Compound; Symmetry; Functional; Energy above hull [meV/atom]; Cohesive energy [eV/atom]; States at Fermi level [per eV per atom]; Unenhanced Sommerfeld coefficient [mJ/(mol K²)]; Density [g/cm³]; Formation energy with spin-orbit coupling [eV/atom]
EuAu5In; I-4m2; r2SCAN meta-GGA; 0.0; 3.60; 0.36; 5.95; 14.54; -0.507
Cu2Zr3Hf; P4mm; r2SCAN meta-GGA; 0.0; 5.34; 0.48; 6.84; 8.39; -0.137